Simulation summary

## Fm-3m LuS(100) on P-4m2 Ga2AsP(001) [zincblende (100)], fit 2
r2SCAN+rVV10 results
shortest nearest-neighbor distance across the interface: 2.81 Å
interfacial dipole: -1.85 eV

## cubic TiC(100)/spinel ZnRh2O4(100) stack
r2SCAN+rVV10 results
shortest nearest-neighbor distance across the interface: 1.92 Å
interfacial dipole: -0.65 eV

## cubic BeSe(110)/orthorhombic Bi2SiO5(100) stack
r2SCAN+rVV10 results
shortest nearest-neighbor distance across the interface: 1.53 Å

## tetragonal Ni3P(101)/rhombohedral MgTiO3(0001) stack
r2SCAN+rVV10 results
shortest nearest-neighbor distance across the interface: 1.94 Å
interfacial dipole: 1.26 eV

## bcc W(110)/tetragonal TmOI(001) stack
r2SCAN+rVV10 results
shortest nearest-neighbor distance across the interface: 2.95 Å
interfacial dipole: 1.56 eV

## cubic InP(100)/tetragonal BaTe3(001) stack
r2SCAN+rVV10 results
shortest nearest-neighbor distance across the interface: 2.49 Å

## δ-Ni2Si(100)/rhombohedral Ba2PCl(10-14) stack
r2SCAN+rVV10 results
shortest nearest-neighbor distance across the interface: 2.16 Å
interfacial dipole: 2.22 eV

## cubic Ir(111)/antifluorite Mg2Si(111) stack
r2SCAN+rVV10 results
shortest nearest-neighbor distance across the interface: 2.36 Å
interfacial dipole: 2.59 eV

## β-W(100)/tetragonal MgF2(110) stack
r2SCAN+rVV10 results
shortest nearest-neighbor distance across the interface: 2.21 Å
interfacial dipole: 0.21 eV

## Fm-3m Cu(100) on Pm-3m KZnF3(100)
r2SCAN+rVV10 results
shortest nearest-neighbor distance across the interface: 2.29 Å
interfacial dipole: 0.233 eV

## hexagonal Nb4AlC3(0001)/orthorhombic BaZnOS(010) stack
r2SCAN+rVV10 results
shortest nearest-neighbor distance across the interface: 2.52 Å
interfacial dipole: 1.05 eV

## Pm-3m BaNbO3(100) on Pn-3m SiC2N4(100)
r2SCAN+rVV10 results
shortest nearest-neighbor distance across the interface: 2.07 Å

## cubic C(111)/cubic Rb2PtCl6(111) stack
r2SCAN+rVV10 results
shortest nearest-neighbor distance across the interface: 1.81 Å

## Fm-3m ScSe(100) on P4/nmm BiOI(001)
r2SCAN+rVV10 results
shortest nearest-neighbor distance across the interface: 2.99 Å

## delafossite PtCoO2(0001)/perovskite GdGaO3(001) stack
r2SCAN+rVV10 results
shortest nearest-neighbor distance across the interface: 1.98 Å
interfacial dipole: 0.04 eV

## rhombohedral LiRhO2(10-14)/cubic InP(100) stack
r2SCAN+rVV10 results
shortest nearest-neighbor distance across the interface: 1.66 Å
interfacial dipole: -1.96 eV

## α-Ti3AlC2(0001)/orthorhombic LaYO3(110) stack
r2SCAN+rVV10 results
shortest nearest-neighbor distance across the interface: 2.07 Å
interfacial dipole: 4.16 eV

## NaTl-type LiGa(111)/SiO2(110) (I-42d) stack
r2SCAN+rVV10 results
shortest nearest-neighbor distance across the interface: 1.80 Å

## monoclinic Pt3Si(10-1)/orthorhombic MoO3(100) stack
r2SCAN+rVV10 results
shortest nearest-neighbor distance across the interface: 1.61 Å
interfacial dipole: -1.41 eV

## chalcopyrite CuInTe2(001)/zinc-blende ZnTe(100) stack, coincidence cell 2
r2SCAN+rVV10 results
distance between the closest film and substrate atoms: 2.56 Å

## fcc Pd(100)/tetragonal Pb2ZrTiO6(110) [perovskite (100)] stack
r2SCAN+rVV10 results
shortest nearest-neighbor distance across the interface: 2.13 Å
interfacial dipole: 0.784 eV

## hexagonal TaB2(10-11)/orthorhombic GeS(100) stack
r2SCAN+rVV10 results
shortest nearest-neighbor distance across the interface: 2.31 Å
interfacial dipole: 0.236 eV

## fcc Cu(111)/orthorhombic BaGeO3(001) stack
r2SCAN+rVV10 results
shortest nearest-neighbor distance across the interface: 2.03 Å
interfacial dipole: 2.10 eV

## cubic LaPb3(110)/cubic antiperovskite Ca3PN(110) stack
r2SCAN+rVV10 results
shortest nearest-neighbor distance across the interface: 2.34 Å
interfacial dipole: 2.27 eV

## R-3c IrF3(10-11) on P42/mnm MnF2(100)
r2SCAN+rVV10 results
shortest nearest-neighbor distance across the interface: 2.01 Å

## cubic FeCo(110)/cubic C(110) stack
r2SCAN+rVV10 results
shortest nearest-neighbor distance across the interface: 2.07 Å

## hexagonal La(0001)/rhombohedral KTbS2(10-14) stack
r2SCAN+rVV10 results
shortest nearest-neighbor distance across the interface: 2.90 Å
interfacial dipole: 0.82 eV

## P63/mmc PdTe(0001) on Fm-3m Rh(111)
r2SCAN+rVV10 results
shortest nearest-neighbor distance across the interface: 2.51 Å

## tetragonal FePt(101)/monoclinic Lu2SiO5(11-1) stack
r2SCAN+rVV10 results
shortest nearest-neighbor distance across the interface: 2.03 Å
interfacial dipole: 1.51 eV

## tetragonal NbPd3(112)/orthorhombic ScAlN2(010) [wurtzite (10-10)] stack
r2SCAN+rVV10 results
shortest nearest-neighbor distance across the interface: 2.02 Å
interfacial dipole: 2.75 eV

## hexagonal Ti3Se4(10-10)/orthorhombic MgSiN2(010) stack
r2SCAN+rVV10 results
shortest nearest-neighbor distance across the interface: 1.85 Å
interfacial dipole: -0.02 eV

## hexagonal Tc(0001)/rhombohedral YOF(0001) stack
r2SCAN+rVV10 results
shortest nearest-neighbor distance across the interface: 2.35 Å
interfacial dipole: 1.06 eV